GGA-PBEsol predicts that La2SH4 [R-3m] has a conventional cell volume (hexagonal axes) of 295.6 Å³, a number of atoms in the cell of 21 and a volume per atom of 14.08 Å³.
SevenNet-l3i5 (machine-learned potential) gives Ce2IrFeSi2 [P-4m2] a conventional cell volume (Z = 1) of 115.4 Å³ and a volume per atom of 19.24 Å³.
r2SCAN meta-GGA gives tetragonal Cu5AgSi [P4/mmm] a conventional cell volume of 93.21 Å³ and a number of formula units Z of 1.
DFT-LDA predicts that rhombohedral K4CdAsP [R3m] has a conventional cell volume (hexagonal axes) of 713.3 Å³ and a number of atoms in the cell of 21.
r2SCAN meta-GGA predicts that tetragonal Nb2B [I4/m] has a conventional cell volume of 164.5 Å³ and a number of formula units Z of 4.
GGA-PBEsol predicts that tetragonal BaAl2ZrO6 [I-42m] has a conventional cell volume (20 atoms) of 212.7 Å³ and a volume per atom of 10.64 Å³.
HSE06 hybrid DFT gives orthorhombic Fe2BiSbO8 [Immm] (remark: not the ground state) a conventional cell volume of 275.6 Å³ and a number of atoms in the cell of 24.
r2SCAN meta-GGA gives NiFeS4 [P21/c] a conventional cell volume of 170.2 Å³ and a number of atoms in the cell of 12.